DFT results

MnSbSe2Br (001) surface in Pnma, 12.7 Å film by DFT-HSE06 (remark: not the ground state) -> surface energy 0.17 J/m²
Ba7Nb3O15 in P1 by DFT-r2SCAN -> elastic constant (C24) 1.7 GPa, elastic constant (C25) 4.9 GPa, elastic constant (C26) 5.1 GPa, elastic constant (C34) 3.2 GPa, elastic constant (C35) -4.7 GPa, elastic constant (C36) 5.1 GPa
Ca2TiSnSi2O10 in P-1, holes by r²SCAN with spin–orbit coupling -> highest power factor over relaxation time (300 K) 15 ×10¹⁰ W/(m K² s), highest power factor over relaxation time (600 K) 19 ×10¹⁰ W/(m K² s), highest power factor over relaxation time (900 K) 20 ×10¹⁰ W/(m K² s)
TaNb4Fe4P4 in I4/m by DFT-r2SCAN -> magnetic moment 0.00 μB per atom
AuPb3 in I-42m by DFT-r2SCAN -> nearest neighbours (Au–Pb) 3.01 Å
amorphous Al0.8Mg0.2O1.4 on 4H-SiC by dielectric-dependent PBE0 (remark: a learned potential made the glass) -> calculated insulator gap 6.982 eV
Ti4Fe3Pt in P4/mmm by r²SCAN with spin–orbit coupling -> magnetic anisotropy constant -0.54 MJ/m³, magnetic anisotropy energy -0.13 meV per magnetic atom, spin magnetisation 0.18 T
Np(BH4)4 in P4_2/nmc by r²SCAN+rVV10 -> magnetisation 0.17 T